L21 Fe2TaGa / r²SCAN / unit cell volume 213.0 Å³ / number of atoms in the cell 16
WTa (Ama2) / PBE / unit cell volume 280.3 Å³ / number of formula units Z 8 / volume per atom 17.52 Å³
Zn2Hg2SeTe2S (P1) / Stillinger-Weber (force field) / unit cell volume 436.2 Å³ / number of atoms in the cell 16
NbMo3O11 (P21/m) / r2SCAN+rVV10 / unit cell volume (Z = 2) 451.5 Å³
ZrS3 (zirconium trisulphide) (P2_1/m) / HSE06+D3(BJ) / unit cell volume 158.0 Å³ / number of atoms in the cell 8
Co3Al (Pmmn) / LDA / unit cell volume (Z = 2) 84.61 Å³
AuInSn2 (P4/mmm) / r²SCAN / unit cell volume (Z = 1) 97.74 Å³
NaTaO3 (sodium metatantalate) (R-3) / r²SCAN / unit cell volume (hexagonal axes, 30 atoms) 384.7 Å³ / volume per atom 12.82 Å³
HfTiSi (I4/mmm) / HSE06 / unit cell volume 205.1 Å³ / number of atoms in the cell 12
rock-salt VN (Fm-3m) / PBE / unit cell volume 70.28 Å³ / number of formula units Z 4
Hf2Ta2O9 (P-1) / HSE06 / unit cell volume 264.9 Å³ / number of atoms in the cell 26 / volume per atom 10.19 Å³
LiZn7Mo8O32 (C2) / r²SCAN / unit cell volume 1044 Å³ / number of atoms in the cell 96 / volume per atom 10.88 Å³
Fe2OF4·4H2O (Immm) / r2SCAN+U+rVV10 / unit cell volume (38 atoms) 384.6 Å³
KF (potassium fluoride) (F-43m) / r²SCAN / unit cell volume (Z = 4) 201.8 Å³
Mg5Zr3 (I4/mmm) / MACE-MPA-0 (machine-learned potential) / unit cell volume (16 atoms) 358.4 Å³
CaPd2As2 (Pccn) / r²SCAN / unit cell volume (20 atoms) 379.4 Å³ / volume per atom 18.97 Å³